Calculated properties

An In(Co) center in Heusler Co2MnSi [Fm-3m, cubic] (6.25% In) was studied in DFT (PBEsol), where its DOS near EF (about ±0.4 eV) equals 0.406 states/eV per atom, its spin polarisation near the Fermi level equals 39.88 %, its net magnetic moment of the simulation cell (spin only) equals 40 μ_B and its maximum site-projected spin moment equals 2.978 μ_B.